Calculations on quaternary Heusler VFeCoSi with r²SCAN yield an unscreened free-electron (Drude) plasma energy of 1.73 eV, a lowest volume plasmon energy Ep of 21.43 eV, an interband transition threshold of 0.50 eV, a solar energy absorption of an opaque layer of 44 %, a luminous transmittance of a 10 nm thick film of 8 % and an average imaginary part of the interband relative permittivity (800–2500 nm) of 20. Calculations on Zr₂Ni₂Al in P4/mbm, tetragonal with r²SCAN yield an unscreened free-electron (Drude) plasma energy of 3.67 eV, a minimum principal-axis bare plasma energy ħω_p,min of 2.70 eV, a lowest volume plasmon energy Ep of 16.16 eV, a solar energy absorption of an opaque layer of 40 %, a luminous transmittance of a 10 nm thick film of 20 % and a width of the energy range where the principal components of Re ε differ in sign of 0.00 eV. Calculations on SrCaCuGe3 in Fmmm with r²SCAN yield an unscreened free-electron (Drude) plasma energy of 1.86 eV, a minimum principal-axis bare plasma energy ħω_p,min of 1.48 eV, a lowest volume plasmon energy Ep of 13.31 eV, a solar energy absorption of an opaque layer of 57 %, a luminous transmittance of a 10 nm thick film of 23 % and a width of the energy range where the principal components of Re ε differ in sign of 0.00 eV. With r²SCAN, we obtain for BaAu₆Ge₂ in P4/mmm, tetragonal an unscreened free-electron (Drude) plasma energy of 4.95 eV, a lowest volume plasmon energy Ep of 11.23 eV, a Q_LSP (−ε′/ε″) at 633 nm of 0.24, a solar energy absorption of an opaque layer of 37 %, a luminous transmittance of a 10 nm thick film of 22 % and a width of the energy range where the principal components of Re ε differ in sign of 0.00 eV. Calculations on LaNi2In2 in C2/m with r²SCAN yield an unscreened free-electron (Drude) plasma energy of 4.03 eV, a minimum principal-axis bare plasma energy ħω_p,min of 3.72 eV, a lowest volume plasmon energy Ep of 12.09 eV, a Q_LSP (−ε′/ε″) at 633 nm of 0.05, a solar energy absorption of an opaque layer of 43 % and a luminous transmittance of a 10 nm thick film of 28 %. With r²SCAN, we obtain for MoCr₄Ru in F-43m, cubic an unscreened free-electron (Drude) plasma energy of 3.75 eV, a lowest volume plasmon energy Ep of 10.91 eV, a Q_LSP (−ε′/ε″) at 633 nm of 0.26, a solar energy absorption of an opaque layer of 33 %, a luminous transmittance of a 10 nm thick film of 11 % and an average imaginary part of the interband relative permittivity (800–2500 nm) of 67. Calculations on CaIrZnGe in R3m, rhombohedral with r²SCAN yield an unscreened free-electron (Drude) plasma energy of 4.79 eV, a minimum principal-axis bare plasma energy ħω_p,min of 1.59 eV, a lowest volume plasmon energy Ep of 14.93 eV, a Q_LSP (−ε′/ε″) at 633 nm of 0.62, a solar energy absorption of an opaque layer of 41 % and a luminous transmittance of a 10 nm thick film of 40 %. Calculations on Rh₂NbSn in I4/mmm, tetragonal with r²SCAN yield an unscreened free-electron (Drude) plasma energy of 3.70 eV, a minimum principal-axis bare plasma energy ħω_p,min of 3.46 eV, a lowest volume plasmon energy Ep of 13.96 eV, a solar energy absorption of an opaque layer of 47 %, a luminous transmittance of a 10 nm thick film of 19 % and a width of the energy range where the principal components of Re ε differ in sign of 0.00 eV. With r²SCAN, we obtain for PrRhIn5 in P4/mmm an unscreened free-electron (Drude) plasma energy of 4.87 eV, a minimum principal-axis bare plasma energy ħω_p,min of 4.13 eV, a lowest volume plasmon energy Ep of 12.25 eV, a solar energy absorption of an opaque layer of 40 %, a luminous transmittance of a 10 nm thick film of 17 % and a width of the energy range where the principal components of Re ε differ in sign of 0.00 eV. With r2SCAN+rVV10, we obtain for Cu₂SiTe₄ in I-42m, tetragonal an unscreened free-electron (Drude) plasma energy of 3.32 eV, a minimum principal-axis bare plasma energy ħω_p,min of 3.07 eV, a lowest volume plasmon energy Ep of 16.13 eV, a solar energy absorption of an opaque layer of 56 %, a luminous transmittance of a 10 nm thick film of 72 % and a width of the energy range where the principal components of Re ε differ in sign of 0.00 eV. With r2SCAN+rVV10, we obtain for arsenic monoselenide (AsSe) in Pmma, orthorhombic an unscreened free-electron (Drude) plasma energy of 4.08 eV, a minimum principal-axis bare plasma energy ħω_p,min of 0.29 eV, a lowest volume plasmon energy Ep of 5.24 eV, an interband transition threshold of 0.95 eV and a solar energy absorption of an opaque layer of 58 %. With r²SCAN, we obtain for Pd₄Si in Fdd2, orthorhombic an unscreened free-electron (Drude) plasma energy of 4.46 eV, a minimum principal-axis bare plasma energy ħω_p,min of 4.03 eV, a Q_LSP (−ε′/ε″) at 633 nm of 0.28, a solar energy absorption of an opaque layer of 39 %, a luminous transmittance of a 10 nm thick film of 27 % and a width of the energy range where the principal components of Re ε differ in sign of 0.00 eV. With r²SCAN, we obtain for CeTcIrSi₂ in I-4m2, tetragonal an unscreened free-electron (Drude) plasma energy of 2.74 eV, a minimum principal-axis bare plasma energy ħω_p,min of 2.28 eV, a lowest volume plasmon energy Ep of 16.77 eV, a solar energy absorption of an opaque layer of 48 %, a luminous transmittance of a 10 nm thick film of 26 % and a width of the energy range where the principal components of Re ε differ in sign of 0.00 eV. With r2SCAN+rVV10, we obtain for BaAgAuBi₂ in P2₁/m, monoclinic an unscreened free-electron (Drude) plasma energy of 3.93 eV, a minimum principal-axis bare plasma energy ħω_p,min of 2.20 eV, a lowest volume plasmon energy Ep of 10.67 eV, a solar energy absorption of an opaque layer of 46 %, a luminous transmittance of a 10 nm thick film of 30 % and a width of the energy range where the principal components of Re ε differ in sign of 0.00 eV. Calculations on La₄CoRu in P2₁/c, monoclinic with r²SCAN yield an unscreened free-electron (Drude) plasma energy of 2.17 eV, a minimum principal-axis bare plasma energy ħω_p,min of 1.70 eV, a lowest volume plasmon energy Ep of 10.51 eV, a Q_LSP (−ε′/ε″) at 633 nm of 0.12, a solar energy absorption of an opaque layer of 42 % and a luminous transmittance of a 10 nm thick film of 22 %. Calculations on Ca2AuZn4Ga3 in P-4m2 with r²SCAN yield an unscreened free-electron (Drude) plasma energy of 5.82 eV, a minimum principal-axis bare plasma energy ħω_p,min of 5.19 eV, a lowest volume plasmon energy Ep of 12.70 eV, a Q_LSP (−ε′/ε″) at 633 nm of 0.37, a solar energy absorption of an opaque layer of 31 % and a luminous transmittance of a 10 nm thick film of 28 %. With r²SCAN, we obtain for Sc3CuSi3 in C2/m an unscreened free-electron (Drude) plasma energy of 2.08 eV, a minimum principal-axis bare plasma energy ħω_p,min of 1.66 eV, a lowest volume plasmon energy Ep of 16.12 eV, a solar energy absorption of an opaque layer of 49 %, a luminous transmittance of a 10 nm thick film of 26 % and a width of the energy range where the principal components of Re ε differ in sign of 0.00 eV. Calculations on Sc4RuPd2In in R-3m with r²SCAN yield an unscreened free-electron (Drude) plasma energy of 4.67 eV, a minimum principal-axis bare plasma energy ħω_p,min of 4.57 eV, a lowest volume plasmon energy Ep of 12.21 eV, a solar energy absorption of an opaque layer of 42 %, a luminous transmittance of a 10 nm thick film of 36 % and a width of the energy range where the principal components of Re ε differ in sign of 0.00 eV. Calculations on BaAuAl₂ in Cmcm, orthorhombic with r²SCAN yield an unscreened free-electron (Drude) plasma energy of 4.07 eV, a minimum principal-axis bare plasma energy ħω_p,min of 3.14 eV, a lowest volume plasmon energy Ep of 8.66 eV, a Q_LSP (−ε′/ε″) at 633 nm of 0.04, a solar energy absorption of an opaque layer of 46 % and a luminous transmittance of a 10 nm thick film of 35 %. With r²SCAN, we obtain for Y2Zn12Al5 in R-3m an unscreened free-electron (Drude) plasma energy of 4.14 eV, a minimum principal-axis bare plasma energy ħω_p,min of 4.06 eV, a lowest volume plasmon energy Ep of 13.41 eV, a Q_LSP (−ε′/ε″) at 633 nm of 0.25, a solar energy absorption of an opaque layer of 30 % and a luminous transmittance of a 10 nm thick film of 10 %. Calculations on Rh2PtZn4 in I4/mmm with r²SCAN yield an unscreened free-electron (Drude) plasma energy of 4.23 eV, a minimum principal-axis bare plasma energy ħω_p,min of 3.75 eV, a lowest volume plasmon energy Ep of 12.59 eV, a Q_LSP (−ε′/ε″) at 633 nm of 0.00, a solar energy absorption of an opaque layer of 41 % and a luminous transmittance of a 10 nm thick film of 19 %. With r²SCAN, we obtain for TaVMn₂Fe₂Ge₂ in P-4m2, tetragonal an unscreened free-electron (Drude) plasma energy of 2.44 eV, a minimum principal-axis bare plasma energy ħω_p,min of 2.22 eV, a lowest volume plasmon energy Ep of 19.23 eV, a solar energy absorption of an opaque layer of 43 %, a luminous transmittance of a 10 nm thick film of 18 % and a width of the energy range where the principal components of Re ε differ in sign of 0.00 eV. With r²SCAN, we obtain for TiPdPtCu in F-43m, cubic an unscreened free-electron (Drude) plasma energy of 5.09 eV, a solar energy absorption of an opaque layer of 41 %, a luminous transmittance of a 10 nm thick film of 20 % and an average imaginary part of the interband relative permittivity (800–2500 nm) of 35. Calculations on Mg₃Ag₄Ga₂ in C2/m, monoclinic with r²SCAN yield an unscreened free-electron (Drude) plasma energy of 6.60 eV, a minimum principal-axis bare plasma energy ħω_p,min of 6.09 eV, a lowest volume plasmon energy Ep of 10.49 eV, a Q_LSP (−ε′/ε″) at 633 nm of 0.76, a solar energy absorption of an opaque layer of 23 % and a luminous transmittance of a 10 nm thick film of 19 %. With r²SCAN, we obtain for BaMgSn₃ in I-4m2, tetragonal an unscreened free-electron (Drude) plasma energy of 3.06 eV, a lowest volume plasmon energy Ep of 11.25 eV, a Q_LSP (−ε′/ε″) at 633 nm of 0.02, a solar energy absorption of an opaque layer of 42 %, a luminous transmittance of a 10 nm thick film of 19 % and a width of the energy range where the principal components of Re ε differ in sign of 0.00 eV. Calculations on SrAg₂Sb₂ in P4/nmm, tetragonal with r2SCAN+rVV10 yield an unscreened free-electron (Drude) plasma energy of 4.37 eV, a minimum principal-axis bare plasma energy ħω_p,min of 1.51 eV, a lowest volume plasmon energy Ep of 1.79 eV, a spectral width of the transmission window above the plasmon of 0.00 eV and a solar energy absorption of an opaque layer of 49 %. With r²SCAN, we obtain for Zr₂Pd₃Pt₄ in C2/m, monoclinic an unscreened free-electron (Drude) plasma energy of 3.25 eV, a minimum principal-axis bare plasma energy ħω_p,min of 2.90 eV, a lowest volume plasmon energy Ep of 21.22 eV, a solar energy absorption of an opaque layer of 42 %, a luminous transmittance of a 10 nm thick film of 18 % and a width of the energy range where the principal components of Re ε differ in sign of 0.00 eV. Calculations on Co₂NiGe in I4/mmm, tetragonal with r²SCAN yield an unscreened free-electron (Drude) plasma energy of 6.08 eV, a minimum principal-axis bare plasma energy ħω_p,min of 5.96 eV, a lowest volume plasmon energy Ep of 18.68 eV, a Q_LSP (−ε′/ε″) at 633 nm of 0.18, a solar energy absorption of an opaque layer of 36 % and a luminous transmittance of a 10 nm thick film of 23 %. With r²SCAN, we obtain for YPt₇Bi₂P₂ in I4/mmm, tetragonal an unscreened free-electron (Drude) plasma energy of 4.01 eV, a minimum principal-axis bare plasma energy ħω_p,min of 3.47 eV, a lowest volume plasmon energy Ep of 15.54 eV, a Q_LSP (−ε′/ε″) at 633 nm of 0.08, a solar energy absorption of an opaque layer of 38 % and a luminous transmittance of a 10 nm thick film of 17 %. With r²SCAN, we obtain for Ca₂Rh₃P₃ in Pmmn, orthorhombic an unscreened free-electron (Drude) plasma energy of 2.96 eV, a minimum principal-axis bare plasma energy ħω_p,min of 2.71 eV, a lowest volume plasmon energy Ep of 16.68 eV, a solar energy absorption of an opaque layer of 48 %, a luminous transmittance of a 10 nm thick film of 30 % and a width of the energy range where the principal components of Re ε differ in sign of 0.00 eV. Calculations on Au₂CuGa in Amm2, orthorhombic with r²SCAN yield an unscreened free-electron (Drude) plasma energy of 7.61 eV, a lowest volume plasmon energy Ep of 11.82 eV, a Q_LSP (−ε′/ε″) at 633 nm of 0.94, a solar energy absorption of an opaque layer of 27 %, a luminous transmittance of a 10 nm thick film of 26 % and a width of the energy range where the principal components of Re ε differ in sign of 0.00 eV. Calculations on ScZrPdIn in P4mm, tetragonal with r²SCAN yield an unscreened free-electron (Drude) plasma energy of 3.99 eV, a minimum principal-axis bare plasma energy ħω_p,min of 3.91 eV, a lowest volume plasmon energy Ep of 12.49 eV, a solar energy absorption of an opaque layer of 45 %, a luminous transmittance of a 10 nm thick film of 27 % and a width of the energy range where the principal components of Re ε differ in sign of 0.00 eV.